Simulation summary

compound & symmetry & system & method & remark & result \\
\hline
MnGeO3 (manganese metagermanate) & C2/c, No. 15 & - & r2SCAN+U & - & mean Mn on-site force constant 137 N/m; mean Ge on-site force constant 560 N/m; mean O on-site force constant 245 N/m \\
NaCuZrS3 & Cmcm, No. 63 & Cu monovacancy, in the growth limit that most favours this defect & r2SCAN with HSE06 band edges & - & ΔH_f (E_F = E_VBM + E_g/2) 0.35 eV \\
zinc-blende Si0.5Ge0.5 & - & defect pair of an As-on-Si substitution and a P-on-Ge substitution, compositionally ordered alloy & HSE06 & As_Si–P_Ge can rearrange into a lower defect & spin magnetic moment in the +1 charge state 1 μ_B; spin magnetic moment in the 0 charge state 0 μ_B \\
Sn2Cd6S7Se & P3m1 & - & TASK & - & directional harmonic mean hole mass ⟨1/m_h*⟩⁻¹ 0.526 mₑ \\
NiCu2In4 & R-3m, No. 166 & - & SevenNet-0 (machine-learned potential) & - & lowest zone-center optical phonon frequency (negative if imaginary) 60.82 cm-1 \\
TaNiRuPt & Pmmm, No. 47 & - & r2SCAN & - & CIE L* 83; a* value 0.00; color parameter b* 0.00; CIE 1976 a,b chroma 1 \\
monoclinic BaBiO3 & C2/m & - & HSE06 & - & theoretical direct band gap 1.77 eV \\
Ca3Pd2 & R-3, No. 148 & - & r2SCAN & - & CIE L* 78; a* value 5; color parameter b* 8; CIE 1976 a,b chroma 10 \\
NiIn2GeO6 & R3 & - & r2SCAN+U & - & theoretical band gap 2.28 eV \\
Cs2SiOSe2 & C2/m, No. 12 & - & r2SCAN with spin–orbit coupling & - & SOC-induced valence-band spin splitting 0.00 meV; spin-splitting parameter α of the valence band 0.00 eV Å; SOC-induced conduction-band spin splitting 0.00 meV; SOC-induced spin-splitting parameter α (conduction band) 0.00 eV Å \\
YI3 (yttrium triiodide) & R-3, No. 148 & p-type conduction & r2SCAN with spin–orbit coupling & - & S at carrier concentration 1e+18 cm⁻³ and T = 600 K 629 μV K⁻¹; S at carrier concentration 1e+19 cm⁻³ and T = 600 K 432 μV K⁻¹; S at carrier concentration 1e+20 cm⁻³ and T = 600 K 245 μV K⁻¹; S at carrier concentration 1e+21 cm⁻³ and T = 600 K 90 μV K⁻¹ \\
FeWO4Cl & P4/nmm, No. 129 & - & r2SCAN+U+rVV10 & - & bulk modulus B_0 46 GPa \\